Within r2SCAN+SOC, AgCuHgSiSe4 (I-4) (remark: The undoped crystal's own electrons and holes change the coefficient by 10 μV/K or more up to 10¹⁸ per cm³ at 300 K, up to 10¹⁹ at 600 K and up to 10²⁰ at 900 K, and the second set's often at heavier doping and lower temperature too. Those values, of which some even have their sign reversed, hang on the gap, and on giving electrons and holes the same relaxation time. r2SCAN usually makes a gap too narrow. HSE06 gives these bands a gap of 0.80 eV) is found to have a undoped conductivity over relaxation time (a, 300 K) of 0.083 ×10¹⁸ per Ω m s, a undoped conductivity over relaxation time (a, 600 K) of 0.83 ×10¹⁸ per Ω m s, a undoped conductivity over relaxation time (a, 900 K) of 2.4 ×10¹⁸ per Ω m s, a undoped conductivity over relaxation time (c, 300 K) of 0.063 ×10¹⁸ per Ω m s, a undoped conductivity over relaxation time (c, 600 K) of 0.64 ×10¹⁸ per Ω m s and a undoped conductivity over relaxation time (c, 900 K) of 1.7 ×10¹⁸ per Ω m s.
Within r2SCAN+U, brownmillerite-type Ca2FeGaO5 (at 300 K) is found to have a lattice thermal conductivity within one 100 nm grain (a) of 2.6 W/(m K), a lattice thermal conductivity within one 100 nm grain (b) of 2.7 W/(m K) and a lattice thermal conductivity within one 100 nm grain (c) of 2.8 W/(m K).
Within r2SCAN+rVV10, Tl2USbTe4 (P2/m) is found to have a states at Fermi level with spin-orbit coupling of 0.16 per eV per atom.
BaRuIrB2 (C2/c) was studied in r²SCAN, where its bulk modulus equals 151 GPa.